Q: What does r2SCAN+rVV10 give for monoclinic SbOF in P21/c?
A: The electron mass within layers is 0.91 m_e, the electron density of states mass is 2.9 m_e, the effective density of conduction states at 300 K is 1.2e+20 per cm³, the distance to the next conduction band is 0.02 eV, the hole mass is 2.0 m_e and the hole mass within layers is 1.6 m_e.

Q: What does r2SCAN+rVV10 give for monoclinic AuAgCl4 in C2/c?
A: The electron mass within layers is 1.4 m_e, the electron density of states mass is 1.4 m_e, the effective density of conduction states at 300 K is 4.3e+19 per cm³, the distance to the next conduction band is 0.31 eV, the hole mass is 1.8 m_e and the hole mass within layers is 1.4 m_e.

Task: estimate the r2SCAN+rVV10 result for AgP15 in P-1.
Answer: electron mass within layers 0.85 m_e, electron density of states mass 1.0 m_e, effective density of conduction states at 300 K 2.5e+19 per cm³, distance to the next conduction band 0.12 eV, hole mass 0.83 m_e and hole mass within layers 0.77 m_e

Q: What does r2SCAN+U+rVV10 give for monoclinic CrBiBr6 in C2?
A: The electron mass within layers is 3.4 m_e, the electron density of states mass is 1.8 m_e, the effective density of conduction states at 300 K is 6e+19 per cm³, the distance to the next conduction band of its spin is 0.14 eV, the distance to the conduction bottom of the other spin is 1.47 eV and the hole mass is 2.9 m_e.

Task: estimate the r2SCAN+U+rVV10 result for triclinic V2NiF12 in P-1.
Answer: electron mass within layers 24 m_e, electron density of states mass 18 m_e, effective density of conduction states at 300 K 1.9e+21 per cm³, distance to the next conduction band of its spin 0.00 eV, distance to the conduction bottom of the other spin 0.03 eV and hole mass 14 m_e

Q: What does r2SCAN+rVV10 give for triclinic C14H14MnN10 in P-1?
A: The electron mass within layers is 13 m_e, the electron density of states mass is 9.2 m_e, the effective density of conduction states at 300 K is 7e+20 per cm³, the distance to the next conduction band of its spin is 0.00 eV, the hole density of states mass is 12 m_e and the effective density of valence states at 300 K is 1.1e+21 per cm³.

Task: estimate the r2SCAN+rVV10 result for monoclinic AlHgNaCl6 in C2.
Answer: electron mass within layers 0.54 m_e, electron density of states mass 0.79 m_e, effective density of conduction states at 300 K 1.8e+19 per cm³, distance to the next conduction band 2.54 eV, hole mass 5.3 m_e and hole mass within layers 3.9 m_e

Task: estimate the r2SCAN+rVV10 result for orthorhombic Fe4Te3Se in Cmm2.
Answer: electron mass within layers 2.1 m_e, electron density of states mass 3.7 m_e, effective density of conduction states at 300 K 1.8e+20 per cm³, distance to the next conduction band of its spin 0.00 eV, hole mass 1.3 m_e and hole mass within layers 0.88 m_e

Task: estimate the r2SCAN+U+rVV10 result for monoclinic PtCoCl6 in C2/c.
Answer: electron mass within layers 6.7 m_e, electron density of states mass 10 m_e, effective density of conduction states at 300 K 8.2e+20 per cm³, distance to the next conduction band of its spin 0.00 eV, hole mass 6.0 m_e and hole mass within layers 6.3 m_e